First-principles data

Task: estimate the GGA-PBE result for SnSiO₄ (space group Cmmm).
Answer: conventional cell volume 122.6 Å³ and number of atoms in the cell 12

Task: estimate the r²SCAN result for Na₃Ru₄O₁₂ (space group R3̄m).
Answer: unit cell volume (hexagonal axes, 57 atoms) 770.6 Å³ and volume per atom 13.52 Å³

Task: estimate the OFR2 result for CoH (space group Fm-3m).
Answer: cell volume V 48.88 Å³ and number of atoms in the cell 8

Task: estimate the optB86b-vdW result for RuCu₃ (space group Pmmm).
Answer: volume of the unit cell 49.16 Å³ and number of atoms in the cell 4

Task: estimate the HSE result for Hf₂O (space group P4₂/mnm).
Answer: unit-cell volume (6 atoms) 92.81 Å³ and volume per atom 15.47 Å³

Q: What does PET-OMAD-S (machine-learned potential) give for YNbB₄ (space group Pmmm)?
A: The unit cell volume is 61.59 Å³ and the number of atoms in the cell is 6.

Q: What does r²SCAN give for Nb₄Co₅Ir₃ (space group P2/m) (remark: doubtful)?
A: The unit cell volume (12 atoms) is 169.4 Å³.

Task: estimate the GGA-PBEsol result for Hg₅SeTe₄ (space group R3m).
Answer: volume of the conventional unit cell (hexagonal axes) 1000 Å³, number of atoms in the cell 30 and volume per atom 33.35 Å³

Task: estimate the r2SCAN+rVV10 result for Sc₃LiAl₂ (space group P4/mmm).
Answer: unit-cell volume 118.7 Å³, number of formula units Z 1 and volume per atom 19.79 Å³

Q: What does MACE-MPA-0 (machine-learned potential) give for rhombohedral LaFeO₃?
A: The unit cell volume (hexagonal axes, 30 atoms) is 376.5 Å³.

Task: estimate the r²SCAN result for ZnGa₂SiN₄ (space group I4̄2m).
Answer: conventional cell volume 173.0 Å³ and number of atoms in the cell 16

Q: What does r2SCAN+rVV10 give for Hg₄SiSe₆ (space group Cc)?
A: The conventional cell volume (44 atoms) is 1156 Å³.

Task: estimate the r²SCAN result for Zr3B5C (space group P-62m).
Answer: unit cell volume (9 atoms) 90.27 Å³

Task: estimate the MS0 result for β-BeO.
Answer: unit cell volume (Z = 4) 56.72 Å³

Task: estimate the r2SCAN+U result for Ti₃GeO₇ (space group P2₁/m).
Answer: unit cell volume 260.0 Å³, number of formula units Z 2 and volume per atom 11.82 Å³

Q: What does EAM (force field) give for Ag₃Pt (space group Pm3̄m)?
A: The volume of the conventional unit cell (Z = 1) is 63.72 Å³ and the volume per atom is 15.93 Å³.

Q: What does PET-OMat-S (machine-learned potential) give for Hf3ZrZn2N2 (space group Cm)?
A: The unit cell volume is 252.6 Å³, the number of formula units Z is 2 and the volume per atom is 15.79 Å³.

Q: What does HISS give for In₅PAs₂Sb₂ (space group C2/m)?
A: The unit-cell volume is 485.4 Å³ and the number of atoms in the cell is 20.

Q: What does rVV10 give for C₃H₆Te (space group P2₁/c)?
A: The volume of the conventional unit cell is 438.4 Å³ and the number of formula units Z is 4.

Q: What does PBE+U give for Sr₃Cr₂O₅F₂ (space group I4/mmm)?
A: The cell volume V (24 atoms) is 329.0 Å³.

Task: estimate the rigid-ion Morse (force field) result for BaSrZrSnO6 (space group Pmmm).
Answer: conventional cell volume (Z = 1) 141.7 Å³

Task: estimate the HSEsol+SOC result for ZnAs₂ (space group Pna2₁).
Answer: volume of the conventional unit cell (12 atoms) 274.8 Å³

Q: What does PET-OMat-S (machine-learned potential) give for Ge₆Si₃C (space group I4̄m2)?
A: The conventional cell volume is 402.5 Å³ and the number of atoms in the cell is 20.

Task: estimate the vdW-DF2 result for AlInN₂ (space group R3̄m).
Answer: conventional cell volume (hexagonal axes, 12 atoms) 139.7 Å³ and volume per atom 11.64 Å³